Simulation summary

Fe$_9$O$_{10}$ (P$\bar{1}$) by r²SCAN+U → spin splitting between the valence band edges 0.10 eV, opposite-spin conduction band edge above the CBM 0.99 eV